First-principles data

Crystal, Symmetry, Theory, Remark, Result
WZrS4, P-6m2, GFN1-xTB (tight binding), doubtful: it relaxed to a cell whose proportions differ from the given one's by over 8%, unit cell volume 114.2 Å³; number of atoms in the cell 6; volume per atom 19.03 Å³
Ni2Pd2Bi3Sb, No. 25, r²SCAN, -, cell volume V (8 atoms) 163.8 Å³; volume per atom 20.47 Å³
Ag2I3, No. 167, PET-MAD-S 1.6 (machine-learned potential), -, volume of the unit cell (hexagonal axes) 969.8 Å³; number of atoms in the cell 30
Bi2Se2Te, No. 119, RPBE, -, unit cell volume (10 atoms) 383.8 Å³; volume per atom 38.38 Å³
In2Ga2As2PSb, No. 35, PET-OMat-S (machine-learned potential), -, unit cell volume 438.7 Å³; number of formula units Z 2
Cu4Zn2SiGeS8, No. 38, GGA-PBEsol, -, cell volume V 575.5 Å³; number of formula units Z 2; volume per atom 17.99 Å³
B2NP, Pmm2, PBE+D3(BJ), -, unit cell volume (8 atoms) 95.36 Å³
BaP2N4, I-4m2, r²SCAN, -, unit-cell volume 421.4 Å³; number of formula units Z 4
VPd6Tl, P4/mmm, r²SCAN, -, volume of the unit cell (Z = 1) 124.3 Å³; volume per atom 15.54 Å³
KAgSe, P4/nmm, GGA-PBEsol, -, conventional cell volume 150.5 Å³; number of atoms in the cell 6
In2LaPt, No. 63, GGA-PBEsol, -, conventional cell volume 367.9 Å³; number of atoms in the cell 16
ordered Rb0.5Na0.5O4I, No. 160, MACE-MPA-0+D3(BJ) (machine-learned potential), doubtful: it relaxed to a cell whose proportions differ from the given one's by over 8%, "volume of the unit cell (hexagonal axes, 36 atoms) 1102 Å³"
ilmenite-type MgSnO3, No. 148, GGA-PBEsol, -, unit cell volume (hexagonal axes) 339.7 Å³; number of formula units Z 6; volume per atom 11.32 Å³
CsRbOsO4, No. 82, DFT-LDA, -, volume of the conventional unit cell 336.6 Å³; number of atoms in the cell 14
WNi14Al, P4/mmm, r²SCAN, -, unit cell volume 174.6 Å³; number of formula units Z 1; volume per atom 10.91 Å³
CsCdF2I, Pmmm, PET-OMat-S (machine-learned potential), -, unit cell volume (10 atoms) 278.9 Å³
Ru, Fm-3m, MACE-MPA-0 (machine-learned potential), -, cell volume V 56.14 Å³; number of atoms in the cell 4
In2GaBi3, I-4m2, GGA-PBEsol, -, unit cell volume (Z = 2) 429.8 Å³
Ni20AlB14, Fm-3m, r²SCAN, -, volume of the conventional unit cell 1184 Å³; number of atoms in the cell 140
Ba5Ta4O15, No. 186, HSE, -, volume of the conventional unit cell (48 atoms) 700.3 Å³
HfMnIrRh, No. 216, GGA-PBEsol, -, unit cell volume 245.7 Å³; number of formula units Z 4
C9H3Cl2NO2S, C2/c, HSE06+D3, -, unit cell volume 1945 Å³; number of atoms in the cell 144
HfTiBN, No. 160, GGA-PBE, -, "cell volume (hexagonal axes, Z = 3) 140.3 Å³"
MgI2, No. 225, r2SCAN+rVV10, -, cell volume (12 atoms) 415.9 Å³